DFT (r2SCAN) predicts that Ho4O4(BO3)Cl (P21/c) (remark: 4f levels left out) has an energy above the ground-state hull of 0.0 meV atom⁻¹ and a ρ_calc of 7.61 g/cm³.
DFT (r2SCAN) predicts that La2NiAuZn (P21/m) has an electronic density of states at the Fermi level N(E_F) of 0.87 per eV per atom.
PET-OMat-S (machine-learned potential) gives Cd₃ZnS₃Te (P3m1, trigonal) ((0001) biaxial strain, ε = +1.5%) a V/N of 27.4 Å³/atom.
DFT (r2SCAN) gives Ti2MnAl3 (P63/mmc) a volume scaling exponent of the magnetic moment of 1.31 and a K of 114 GPa.
r2SCAN with spin–orbit coupling predicts that free holes in MoSBr (F4̄3m, cubic) (remark: The undoped crystal's own electrons and holes change the coefficient by 10 μV/K or more up to 10¹⁸ per cm³ at 600 K and up to 10²⁰ at 900 K, and the second set's often at heavier doping and lower temperature too. Those values, of which some even have their sign reversed, hang on the gap, and on giving electrons and holes the same relaxation time. r2SCAN usually makes a gap too narrow. HSE06 gives these bands a gap of 1.72 eV; The holes are so heavy that they may hop rather than move in bands, which the calculation assumes) has a thermoelectric power (TEP) at room temperature with doping of 1e+18 per cubic centimetre of 764 uV/K, a thermoelectric power (TEP) at room temperature with doping of 1e+19 per cubic centimetre of 565 uV/K, a thermoelectric power (TEP) at room temperature with doping of 1e+20 per cubic centimetre of 366 uV/K and a thermoelectric power (TEP) at room temperature with doping of 1e+21 per cubic centimetre of 163 uV/K.
DFT (r2SCAN) gives BiAu₃O₆ (C2/m, monoclinic) an optical permittivity ε_opt of 8.18, an ε_ionic of 12.2, a refractive index of 2.86, a n_max − n_min of 0.736, an optical reflectivity at photon energies below E_g of 0.232 and an electronic polarizability α_e of 24.6 Å³ per formula unit.
DFT (r2SCAN) gives a Hᵢ (q = 0) center in BaPtBiO₆ (P312, trigonal) (27-atom supercell) a largest host-atom relaxation distance of 0.224 Å.
DFT (r2SCAN) gives Ni₃Pt₂ (I4/mmm, tetragonal) a shortest Ni–Ni distance of 2.45 Å and a shortest Ni–Pt bond length of 2.60 Å.
DFT (r2SCAN) predicts that Ca₂Pd₃P₃ (Immm, orthorhombic) has an absorption cross section per unit volume of a small sphere in water from 400 to 700 nm of 18 μm²/μm³ and an absorption cross section per unit volume of a small sphere in water from 700 to 1350 nm of 9.5 μm²/μm³.
DFT (r2SCAN) gives the dilute limit of Y doping in fcc Cu (remark: it replaces Cu) an enthalpy of solution from the pure element of 1.05 eV, a solution energy referenced to the solute chemical potential at saturation of 2.21 eV, a ΔV of 16.4 Å³ per solute atom and an E_bind of the solute with its most strongly bound neighboring vacancy of 0.97 eV.
DFT (r2SCAN) predicts that VFe (Fd3̄m, cubic) (spin polarisation off) has a theoretical energy band gap of 0.00 eV.
DFT (r2SCAN) gives K₂F₁₃ (P1̄, triclinic) a μ_0M of 0.049 T.
r2SCAN+rVV10 with HSE06 band edges predicts that P63/mmc Ti2GaN(0001) on C2/c LaNbO4(010) (remark: this method failed a lab check: a barrier's change between two metals on one substrate) has an E_c − E_F at the interface of 0.87 eV and an E_F − E_v at the interface of 4.39 eV.
HSE06 with spin–orbit coupling predicts that electrons in Na5Zr2F13 (C2/m) (remark: The electrons are so heavy that they may hop rather than move in bands, which the calculation assumes) has a thermoelectric power (TEP) at 600 K with doping of 1e+18 per cubic centimetre of -773 uV/K, a thermoelectric power (TEP) at 600 K with doping of 1e+19 per cubic centimetre of -574 uV/K, a thermoelectric power (TEP) at 600 K with doping of 1e+20 per cubic centimetre of -376 uV/K and a thermoelectric power (TEP) at 600 K with doping of 1e+21 per cubic centimetre of -177 uV/K.
r2SCAN+rVV10 gives La₃SiBr₃ (I4₁32, cubic) a Drude plasma frequency of 1.65 eV, a √⟨v_F²⟩ of 2.94 ×10⁵ m/s and a figure of merit ρ_0λ of 57.0 ×10⁻¹⁶ Ω m².
r2SCAN with HSE06 band edges predicts that Cr on Zr's site in HfZrO4 (Cmmm) (in the growth that favours it most) has a midgap formation energy of 0.10 eV.
hybrid DFT (HSE06) gives Cs2SrMnCl6 (Fm-3m) a theoretical E_g^dir of 5.75 eV.
DFT (r2SCAN) predicts that ScZr₄Os₅ (C2/m, monoclinic) has a ΔH_f of -0.62 eV atom⁻¹.
r2SCAN+rVV10 gives Bi₅Sb₃ (Cm, monoclinic) a V/N of 33.9 Å³/atom.
r2SCAN+rVV10 gives Cd4SeS3 (Pmn21) a bulk modulus of 60 GPa.
DFT (r2SCAN) gives Ba₂SrAg₂ (P4/mbm, tetragonal) (remark: metallic, and in good metals electrons carry most of the heat) a Pugh ratio (K/G) of 2.08, a longitudinal acoustic velocity of 2.61 km s⁻¹, a shear sound velocity of 1.41 km s⁻¹, a mean sound speed of 1.58 km s⁻¹, a Debye temperature of 139 K and a minimum lattice contribution to the thermal conductivity of 0.27 W m⁻¹ K⁻¹.
DFT (r2SCAN) gives SrRuOsP2 (I-4m2) an average partial charge on strontium by Bader partitioning of 1.45 e, an average partial charge on ruthenium by Bader partitioning of -0.14 e, an average partial charge on osmium by Bader partitioning of -0.31 e and an average partial charge on phosphorus by Bader partitioning of -0.50 e.
DFT (r2SCAN) predicts that Pd5Au2Te (I4/mmm) has an absorptive part of the interband relative permittivity at 3 eV of 10 and an absorptive part of the interband relative permittivity at 5 eV of 5.3.
DFT (r2SCAN) predicts that a Si_Ga center (14-fold site) in MgRu₄FeGa₂ (P4/mmm, tetragonal) (1/8 substitution) (remark: not the ground state) has a N(E) within ~0.4 eV of E_F of 0.762 states/eV per atom, an electron spin polarization in an energy window around E_F of 22.20 %, a net spin magnetization integrated over the cell of 8.991 μB and a maximum local spin moment of 2.812 μB.